First-principles data

With r²SCAN, we obtain for rhombohedral Mg2Cr3VS8 (R-3m) a Pugh's ratio B/G of 3.24, a vl of 6.21 km s⁻¹, a S-wave velocity VS of 2.91 km s⁻¹, a Debye velocity of 3.27 km s⁻¹, a θD of 365 K and a minimum lattice thermal conductivity of 0.94 W/(m K).

With r²SCAN, we obtain for monoclinic Y8IrAu2 (C2/m) an Y–Au nearest-neighbor distance of 2.85 Å and an Y–Ir nearest-neighbor distance of 2.92 Å.

Calculations on trigonal KNb6Se8 (P-3) with r²SCAN yield a magnetic moment per atom of 0.00 μB per atom.

Calculations on monoclinic Na2Np2O7 (P21/c) with r2SCAN+U yield a ⟨q_Bader⟩(Na) of 0.91 e, a ⟨q_Bader⟩(Np) of 2.85 e and a ⟨q_Bader⟩(O) of -1.07 e.

Calculations on Ti2Au8Al (Immm) with r²SCAN yield an imaginary part of the interband dielectric function at 0.5 eV of 60, an imaginary part of the interband dielectric function at 0.75 eV of 48, an imaginary part of the interband dielectric function at 1 eV of 39, an imaginary part of the interband dielectric function at 1.25 eV of 35, an imaginary part of the interband dielectric function at 1.5 eV of 24 and an imaginary part of the interband dielectric function at 2 eV of 19.

With r2SCAN+rVV10, we obtain for the Pt(001)/NaCl(001) interface an equilibrium interface separation deq of 2.66 Å.

With r2SCAN+SOC, we obtain for Cd2InN (R-3m) (on the lattice of Mg2InN) a calculated bandgap of 0.00 eV.

Calculations on P substituting for O (next to 1 Ti) in K2Ti2O5 (C2/m) (1 in 20) with BEEF-vdW (remark: doubtful: it includes the strain energy of another functional's geometry) yield an energy of substitution of 5.72 eV.

With r2SCAN+U and HSE06, we obtain for FeGa2(PO4)3 (C2) (remark: signs depend on the cell's orientation) a piezoelectric modulus e14 of 0.10 C m⁻², a piezoelectric modulus e16 of -0.17 C m⁻², a piezoelectric modulus e21 of -0.17 C m⁻², a piezoelectric modulus e22 of 0.25 C m⁻², a piezoelectric modulus e23 of -0.01 C m⁻² and a piezoelectric modulus e25 of -0.04 C m⁻².

Calculations on the (10-10) surface of CmCl3 (P63/m) (19.1 Å film) with r²SCAN yield a surface ionization potential (IP) of 7.96 eV.

With r²SCAN, we obtain for tetragonal TiPt3 (I4/mmm) a lowest ω_opt(Γ) (< 0 if imaginary) of 101.4 1/cm.

Calculations on trigonal Na2Sn2Ge2O7 (P-3) with r²SCAN yield an electron effective mass of 0.53 m_e.

With PBE0, we obtain for trigonal Ca3La2Ag3ScF18 (P3) an enthalpy of formation of -3.50 eV per atom.

With r2SCAN+rVV10, we obtain for an orthorhombic TiSi(210)/orthorhombic Si2CN4(100) stack a smallest cross-interface atomic separation of 1.83 Å and an interfacial dipole shift of -0.31 eV.

Calculations on Gd3Fe4CmO12 (Pm) with HSE06 yield a calculated bandgap of 3.64 eV.

Calculations on orthorhombic Ni2Ir (Immm) with r²SCAN yield an unsigned on-site spin magnetic moment (Ni, w/ SOC) of 0.81 μ_B, an unsigned on-site spin magnetic moment (Ir, w/ SOC) of 0.73 μ_B and a net spin magnetic moment including spin–orbit interaction of 2.26 μB per formula unit.